Calculated properties

With MACE-MPA-0 (machine-learned potential), we obtain for In4Cu4BiSb3 (P-43m) a cell volume (Z = 1) of 284.4 Å³. With PBEsol, we obtain for RhCo4 (I4/m) a unit-cell volume of 112.0 Å³ and a number of formula units Z of 2. Calculations on chalcopyrite copper gallium diselenide with r2SCAN yield a unit cell volume of 349.0 Å³ and a number of formula units Z of 4. With r2SCAN, we obtain for Ce1 N6 Sr3 Th2 (#12) a unit cell volume (Z = 2) of 429.8 Å³ and a volume per atom of 17.91 Å³.